Calculated properties

CaPt4B [P6/mmm] was studied in r²SCAN, where its real part of the dielectric function at 633 nm equals -4.5 and its imaginary part of the dielectric function at 633 nm equals 20.